MACE-MPA-0 (machine-learned potential) gives F6 Mn1 Ti1 in Fm3̄m, No. 225 (-2% uniaxial deformation along [111]) a lowest optical phonon at the zone centre (negative if imaginary) of -26.29 cm⁻¹.
r2SCAN+rVV10 predicts that Ag1 Rb2 Te4 V1 in Fddd, No. 70 has a volume of 35.7 Å³ per atom.
r2SCAN+rVV10 with HSE06 band edges gives Caᵢ in ordered Sr₀.₂₅Ca₀.₇₅Te in Cmmm, No. 65 (under the most favorable growth conditions for the defect) (remark: further charges may be stable) a formation energy with Fermi level in mid gap of 1.47 eV.
DFT (r2SCAN) predicts that N3 P1 Sr2 in Cmce, No. 64 has an energy above hull of 0.0 meV/atom, a cohesive energy of 4.76 eV/atom and a density of 4.76 g/cm³.
DFT (r2SCAN) predicts that L10 PtHg has a bulk modulus of 164 GPa.
optB88-vdW gives HfTa3Nb2Ru6 in P4mm (remark: doubtful: it includes the strain energy of another functional's geometry) a formation energy of -0.34 eV per atom.
DFT (r2SCAN) gives Ca4 Cu5 Sn3 in Cm, No. 8 a mean Bader basin volume (Ca) of 14.3 Å³, a mean Bader basin volume (Cu) of 21.3 Å³ and a mean Bader basin volume (Sn) of 30.8 Å³.
r2SCAN and r2SCAN+rVV10 gives CsCuZrSe3 in Cmcm an electronic permittivity of 8.53, an ionic permittivity of 63.8, a refractive index of 2.92, a birefringence of 1.050, a reflectance below the gap of 0.240 and an electronic polarisability of 27.0 Å³ per formula unit.
hybrid DFT (HSE06) predicts that Si2C2H3Cl5 in P-1 has a calculated band gap of 6.45 eV.
r2SCAN+U predicts that Cr1 Mn1 O6 Sr2 in Fm3̄m, No. 225 has a site moments (Mn) of 2.47 μB, a site moments (Cr) of -1.75 μB and a site moments (O) of 0.04 μB.
DFT (r2SCAN) predicts that Ni and Sn on each other's sites in Ni2ZrSn in Fm-3m (charge: 0) has an energy to exchange two nearby atoms of 2.69 eV.
hybrid DFT (HSE06) gives Al1 Sb1 Sr2 Te5 in Cmc2₁, No. 36 a calculated band gap of 1.48 eV.
DFT (r2SCAN) gives La2 Si3 Zn6 in P6̄2m, No. 189 a density of 6.14 g/cm³, an energy above competing phases of -12 meV/atom, a cohesive energy of 3.27 eV/atom and a states at Fermi level of 0.10 per eV per atom.
DFT (r2SCAN) gives Ba1 K1 O4 P1 in Pnma, No. 62 a bulk modulus of 61 GPa.
r2SCAN+rVV10 predicts that Ge1 O1 in Pmn2₁, No. 31 has a shear modulus of 27.1 GPa, a Young's modulus of 65.4 GPa, a Poisson ratio of 0.21, a density of 4.80 g/cm³, a hydrostatic bulk modulus of 25.8 GPa and a universal anisotropy index of 3.6.
r2SCAN+U+rVV10 gives the (010) surface of (NH4)2VOF4 in Pna21 (ending in H over H (out of NH2), NH (out of NH2) and F) a surface energy of 0.27 J/m².
DFT (r2SCAN) predicts that Au8 Hf1 Zn2 in C2/m, No. 12 has a permittivity at 633 nm (ε1) of -11 and a permittivity at 633 nm (ε2) of 27.
DFT (r2SCAN) gives N4 Sn1 Sr4 in P1̄, No. 2 a nearest neighbours (Sn–N) of 2.10 Å and a nearest neighbours (Sr–N) of 2.51 Å.
DFT (r2SCAN) gives VCu4Au5 in P4/mmm a net magnetic moment of 0.00 μB per atom.
r2SCAN+rVV10 gives ordered Hg₀.₂Cd₀.₈Te in R3m, No. 160 a density of 6.18 g/cm³, an energy above competing phases of 2 meV/atom and a cohesive energy of 2.30 eV/atom.
DFT (r2SCAN) gives a-Fe-B-Ni (20 at.% B and 7 at.% Ni, balance Fe) (remark: a learned potential made the glass) a harmonic heat capacity (500 K) of 0.500 J/(g K) and a harmonic heat capacity (600 K) of 0.509 J/(g K).
r2SCAN+U predicts that Mo2(PO4)3 in P1 has an energy above hull of 16 meV/atom and a density of 3.32 g/cm³.
HSE06+SOC gives holes in Sr3Te4O11 in P-1 a Seebeck coefficient at 600 K (doping 1e+18 per cm³) of 756 μV/K, a Seebeck coefficient at 600 K (doping 1e+19 per cm³) of 557 μV/K, a Seebeck coefficient at 600 K (doping 1e+20 per cm³) of 359 μV/K and a Seebeck coefficient at 600 K (doping 1e+21 per cm³) of 157 μV/K.
DFT (PBEsol) gives the (1 1 0) face of Cd1 Pb2 Se1 Te2 in C2/m, No. 12 (8.3 Å thick) a surface electron affinity of 3.64 eV.
r2SCAN+rVV10 gives Au1 Cd1 Rb1 S2 in Pcca, No. 54 a rms displacement at 298 K (Au, a) of 0.142 Å, a rms displacement at 298 K (Au, b) of 0.147 Å, a rms displacement at 298 K (Au, c) of 0.173 Å, a rms displacement at 298 K (S, a) of 0.147 Å, a rms displacement at 298 K (S, b) of 0.151 Å and a rms displacement at 298 K (S, c) of 0.155 Å.
DFT (r2SCAN) predicts that the (110) surface of Cs in Fm-3m (ending in half a plane of Cs over Cs) has a tensile surface stress averaged over directions of 0.0 N/m.
DFT (r2SCAN) predicts that Cd3 O2 S1 in Cc, No. 9 has a volume of 18.8 Å³ per atom.
DFT (r2SCAN) predicts that NbCrSi in P-62m has a highest mode slope of 4.1 cm-1/GPa, a highest mode Gruneisen parameter of 1.51, a least Gruneisen parameter of modes from 50 cm-1 of 1.12 and a bulk modulus of 172 GPa.
r2SCAN+U+rVV10 gives Fe(H₂PO₄)₂·2H₂O in P2₁/c, No. 14 an energy above hull of 0.0 meV/atom and a density of 2.53 g/cm³.
MACE-MPA-0 (machine-learned potential) predicts that Cs1 P3 Zn4 in R3̄m, No. 166 has a formation energy of -0.29 eV per atom.
hybrid DFT (HSE06) gives ordered In₀.₇₅Al₀.₂₅Bi in P4̄3m, No. 215 a formation energy of -0.06 eV per atom.
r2SCAN+U gives Mn1 O4 Sb1 in Cmmm, No. 65 a highest phonon frequency of 781 cm-1, a highest longitudinal phonon frequency at gamma of 775 cm-1, a mean phonon frequency of 400 cm-1, a Debye temperature of the mean phonon frequency of 767 K, a widest phonon gap of 0 cm-1 and a zero point energy of 74.4 meV/atom.